DFT results

r2SCANh gives the hafnium titanium oxide Hf7TiO16 (P-1) a cell volume V of 541.0 Å³ and a number of formula units Z of 2.
DFT (r2SCAN) predicts that the lithium yttrium copper phosphide LiYCu2P2 (P-3m1) has a cell volume V of 89.77 Å³, a number of formula units Z of 1 and a volume per atom of 14.96 Å³.
DFT (PBEsol) gives MoRu4Cu intermetallic (I422) a cell volume V (Z = 2) of 167.5 Å³ and a volume per atom of 13.96 Å³.
Stillinger-Weber (force field) gives Zn2Hg6SeSTe6 (R3m) a cell volume V (hexagonal axes) of 1457 Å³ and a number of formula units Z of 3.
DFT (r2SCAN) predicts that HfNb2Mo3 intermetallic (Amm2) has a cell volume V of 206.5 Å³ and a number of formula units Z of 2.
DFT (r2SCAN) predicts that thallium hexafluorogermanate (Fm-3m) has a cell volume V of 619.2 Å³ and a number of atoms in the cell of 36.
DFT (PBE) predicts that the zirconium niobium nitride ZrNbN2 (P-6m2) has a cell volume V of 53.76 Å³ and a number of formula units Z of 1.
r2SCAN+rVV10 predicts that monoclinic MnSb2S4 (C2/m) has a cell volume V (28 atoms) of 657.2 Å³ and a volume per atom of 23.47 Å³.
DFT (r2SCAN) predicts that the magnesium manganese mercury telluride MgMn2Hg2Te5 (Cm) has a cell volume V of 673.4 Å³ and a number of formula units Z of 2.
DFT (r2SCAN) gives NaLiZnSnSe4 (Pc) a cell volume V of 432.7 Å³ and a number of formula units Z of 2.
r2SCAN+rVV10 predicts that Sr2CuAuAs2 (Pmma) has a cell volume V of 278.2 Å³ and a number of atoms in the cell of 12.
DFT (PBE) gives the hafnium nickel antimonide Hf5NiSb3 (P6_3/mcm) a cell volume V of 364.3 Å³, a number of atoms in the cell of 18 and a volume per atom of 20.24 Å³.
DFT (r2SCAN) predicts that the titanium niobium nitride Ti5NbN6 (P-3m1) has a cell volume V (Z = 1) of 116.3 Å³ and a volume per atom of 9.688 Å³.
PET-OMat-S (machine-learned potential) gives the zirconium titanium vanadium nitride Zr2TiVN4 (P3m1) a cell volume V of 85.03 Å³ and a number of formula units Z of 1.
DFT (PBE) gives In3N2P (P3m1) a cell volume V of 114.5 Å³ and a number of formula units Z of 1.
rVV10 gives KSbSe2 (P-1) a cell volume V (16 atoms) of 500.5 Å³.